r2SCAN+rVV10 gives LaHIBr (space group R3m) a distance to the next valence band of 0.06 eV.
r2SCAN+rVV10 predicts that Cs2SiBrCl5 (space group #107) has a distance to the next valence band of 0.00 eV.